First-principles data

Within DFT-r2SCAN, amorphous Si50K28Zn22 oxide (remark: a learned potential made the glass) is found to have a DC dielectric constant of 6.245.
Ba1 S3 (P2_12_12, #18) was studied in r2SCAN and r2SCAN+rVV10, where its maximum Pockels coefficient r_max equals 0.50 pm/V, its maximum electro-optic figure of merit n³r equals 7.94 pm/V and its largest electro-optic n³r normalised to the permittivity along the field equals 0.85 pm/V.
Within DFT-PBEsol, Al5 As2 P1 Sb2 (I-4m2, #119) (constrained to the Ga5PAs2Sb2 lattice) is found to have an elastic-constant Debye temperature TD of 347.8 K.
SrMg4Rh2 (P42/mnm) was studied in DFT-r2SCAN, where its ε2 at 0.5 eV excluding the intraband (Drude) term equals 46, its ε2 at 0.75 eV excluding the intraband (Drude) term equals 34, its ε2 at 1 eV excluding the intraband (Drude) term equals 35, its ε2 at 1.25 eV excluding the intraband (Drude) term equals 30, its ε2 at 1.5 eV excluding the intraband (Drude) term equals 24 and its ε2 at 2 eV excluding the intraband (Drude) term equals 15.